compound; symmetry; functional; real part of the dielectric function at 633 nm; imaginary part of the dielectric function at 633 nm
Al1 Co1 Ir1 Nb1; F-43m, #216; DFT (r2SCAN); 20; 27
C2 S1 Y6; C2/m, #12; DFT (r2SCAN); 0.55; 8.5
P3 Rh6 Sc1 Si1; P-6, #174; DFT (r2SCAN); 7.3; 20
As1 Te2; C2/m, #12; r²SCAN+rVV10; 9.7; 37